DFT results

formula, symmetry, method, result
Li2ScSe4Y, P2/m, PBEsol, m_h* (harmonic average over directions) 0.536 m0; shear modulus (VRH average) 31.11 GPa; E_Hill 76.94 GPa; Poisson's ratio (Voigt–Reuss–Hill average) 0.237; longitudinal wave velocity of the polycrystalline aggregate 4.445 km s⁻¹
Br2SSr2, R-3m, r2SCAN+rVV10, m_h* (harmonic average over directions) 0.950 m0; shear modulus (VRH average) 11.50 GPa; E_Hill 29.23 GPa; stiffness matrix element C11 52.43 GPa; stiffness matrix element C12 14.40 GPa